Simulation summary

When Sc2FeGa4Sn2 (space group No. 139) is calculated with PBEsol, the conventional cell volume (18 atoms) is 332.3 Å³.

When V7Mn8Si (space group No. 160) is calculated with r2SCAN, the unit cell volume (hexagonal axes) is 649.0 Å³, the number of formula units Z is 3 and the volume per atom is 13.52 Å³.

We ran r2SCAN on SrCaFeN2 (space group No. 12) and found that its cell volume V (20 atoms) is 355.0 Å³.

When Ca3RuMnO7 (space group No. 107) is calculated with PBE+U, the cell volume (Z = 2) is 290.4 Å³ and the volume per atom is 12.10 Å³.

When Ni7Al2Si2 (space group No. 187) is calculated with PET-OMat-S (machine-learned potential), the cell volume is 130.3 Å³ and the number of atoms in the cell is 11.

We ran r2SCAN on Ti3RuCd2 (space group P4/mmm) (remark: doubtful) and found that its unit cell volume is 103.7 Å³, its number of atoms in the cell is 6 and its volume per atom is 17.28 Å³.

We ran r2SCAN on cubic double perovskite barium magnesium tungstate and found that its unit cell volume is 534.0 Å³, its number of formula units Z is 4 and its volume per atom is 13.35 Å³.

We ran MACE-MPA-0 (machine-learned potential) on In3As2Sb (space group P3m1) and found that its cell volume is 191.3 Å³ and its number of atoms in the cell is 6.

We ran PBEsol on CaIn2Pb (space group No. 123) and found that its volume of the conventional unit cell (Z = 1) is 105.0 Å³.

When CdI2-type silicon disulfide (space group No. 164) is calculated with PET-OMat-S+D3(BJ) (machine-learned potential), the conventional cell volume (Z = 1) is 53.86 Å³.

We ran PBEsol on PbSnSeTe (space group No. 12) and found that its conventional cell volume (Z = 4) is 474.1 Å³.

We ran r2SCAN on Ca5MgIr2O12 (space group No. 1) and found that its unit cell volume is 268.2 Å³ and its number of formula units Z is 1.

We ran PBEsol on Fr2PI5 (space group No. 107) and found that its cell volume V (16 atoms) is 744.1 Å³.

We ran SevenNet-0 (machine-learned potential) on GeSi3 (space group No. 160) and found that its cell volume V (hexagonal axes) is 253.5 Å³ and its number of formula units Z is 3.

When MgBeSnPbP4 (space group No. 40) is calculated with PET-OMAD-S+D3(BJ) (machine-learned potential), the cell volume V is 698.5 Å³ and the number of formula units Z is 4.

We ran r2SCAN on ZnSbAs (space group No. 156) and found that its unit cell volume (Z = 1) is 64.73 Å³ and its volume per atom is 21.58 Å³.

When Ag3AsSe4 (space group No. 31) is calculated with r2SCAN+rVV10, the volume of the unit cell (16 atoms) is 393.4 Å³.

We ran r2SCAN on YScO2(O2) (space group No. 74) and found that its volume of the unit cell is 283.9 Å³ and its number of atoms in the cell is 24.

When Ba2CuAu (space group No. 26) is calculated with r2SCAN, the unit cell volume is 262.9 Å³ and the number of atoms in the cell is 8.

We ran r2SCAN on NaBa2AgBr6 (space group No. 146) and found that its cell volume (hexagonal axes, 30 atoms) is 1045 Å³ and its volume per atom is 34.84 Å³.

We ran r2SCAN+rVV10 on MoIr4Al3 (space group No. 123) and found that its volume of the unit cell (8 atoms) is 111.6 Å³.

We ran r2SCAN+U+rVV10 on CoSbO2(PO4) (space group No. 14) and found that its conventional cell volume (Z = 4) is 405.7 Å³.

When CaHgGe (space group Pnma) is calculated with PBEsol, the conventional cell volume (12 atoms) is 271.1 Å³.

When Mg5Te4S (space group No. 119) is calculated with r2SCAN+rVV10, the unit cell volume is 616.6 Å³ and the number of formula units Z is 2.

We ran r2SCAN on IrBe2 (space group No. 139) and found that its unit-cell volume (Z = 2) is 60.30 Å³.

We ran optB86b-vdW on Mn2P (space group I4/mcm) and found that its conventional cell volume (Z = 4) is 128.9 Å³.

We ran r2SCAN on HgZr2TiS6 (space group No. 166) and found that its unit cell volume (hexagonal axes, Z = 3) is 731.4 Å³.

When HgPbO3 (space group R32) is calculated with PBE, the volume of the conventional unit cell (hexagonal axes) is 458.3 Å³ and the number of formula units Z is 6.

We ran HSEsol on Ba3AgCdS3F3 (space group No. 21) and found that its unit cell volume is 958.3 Å³ and its number of atoms in the cell is 44.

When BaNi2P2 (space group No. 70) is calculated with r2SCAN, the unit-cell volume (Z = 8) is 722.4 Å³ and the volume per atom is 18.06 Å³.

When brookite (titania) is calculated with CHGNet 0.3.0 (machine-learned potential), the unit cell volume (24 atoms) is 265.1 Å³.

We ran BEEF-vdW on AlGa5Si6P6 (space group No. 8) and found that its volume of the conventional unit cell is 747.6 Å³ and its number of atoms in the cell is 36.